First-principles data

| Formula | Space group | Theory | Volume of the unit cell [Å³] | Number of formula units Z |
|---|---|---|---|---|
| InN2Y | P4/mmm, No. 123 | PET-OMAD-S (machine-learned potential) | 54.24 | 1 |